Computed values

| Formula | Symmetry | Theory | Result |
|---|---|---|---|
| Ti2CN | R-3m | r2SCAN meta-GGA | cell volume V (hexagonal axes) 117.5 Å³; number of atoms in the cell 12; volume per atom 9.790 Å³ |
| Ga4P4Se3S13 | P1 | r²SCAN+rVV10 | unit cell volume (24 atoms) 546.7 Å³ |
| NbW2C | Cmcm | PET-MAD-S 1.6 (machine-learned potential) | conventional cell volume 215.6 Å³; number of atoms in the cell 16; volume per atom 13.48 Å³ |
| Ba2Ca2AgAu3Bi4 | Cm | PET-OMat-S (machine-learned potential) | unit cell volume (24 atoms) 727.5 Å³ |
| Sc5Pt26Bi10 | I4 | r2SCAN meta-GGA | unit cell volume (Z = 2) 1706 Å³ |
| YScSbAsO8 | I-4m2 | DFT-LDA | unit cell volume (24 atoms) 303.1 Å³ |
| Li4H8O4I2BrCl | Pm | GGA-PBEsol | unit cell volume (20 atoms) 265.9 Å³; volume per atom 13.30 Å³ |
| boron phosphide (BP) | P6_3/mmc | GFN1-xTB (tight binding) | volume of the conventional unit cell 62.97 Å³; number of atoms in the cell 4; volume per atom 15.74 Å³ |
| Bi3As | Cm | GGA-PBE | cell volume 263.2 Å³; number of atoms in the cell 8 |
| Nb2MoO6 | P-31m | GGA-PBEsol | volume of the unit cell (9 atoms) 100.2 Å³; volume per atom 11.13 Å³ |
| elpasolite Cs2KVF6 | - | r²SCAN+U | volume of the conventional unit cell (40 atoms) 740.0 Å³; volume per atom 18.50 Å³ |
| CdSb-type zinc monoantimonide | - | PET-OMat-S (machine-learned potential) | unit cell volume 404.0 Å³; number of atoms in the cell 16 |